V₅Cr₄ in No. 139, (110) facet, 12.3 Å thick
functional: mBEEF
remark: doubtful: it includes the strain energy of another functional's geometry
E_surf: 2.91 J/m2

Ce₄B₄At₅ in No. 12
functional: r2SCAN+rVV10
cerium 5d occupation number per atom: 2.0
DOS-weighted average of E − E_VBM over occupied Ce 5d states: -3.21 eV
cerium 4f occupation number per atom: 1.2
DOS-weighted average of E − E_VBM over occupied Ce 4f states: -0.58 eV
boron 2p occupation number per atom: 2.4
DOS-weighted average of E − E_VBM over occupied B 2p states: -3.71 eV

VPd₂Au in No. 123
functional: rev-vdW-DF2
volume: 15.2 A^3/atom

SiSe₂ in No. 14, evaluated at temperature T = 300 K
functional: r2SCAN+rVV10
lattice thermal conductivity (kL): 1.2 W/m-K
monoisotopic lattice thermal conductivity: 1.2 W/m-K
κph with boundary scattering for 100 nm grains: 0.99 W/m-K
thermal diffusivity α (lattice only): 0.89 mm²/s
constant-volume heat capacity: 1.35 MJ/(m³ K)
anharmonic phonon line width in % of frequency (heat-capacity-weighted average): 1.2